Computed values

Sc3Zr3MnSb2 (P-62m) by DFT-r2SCAN => μ0M 0.076 T, DOS spin polarization at EF 33 %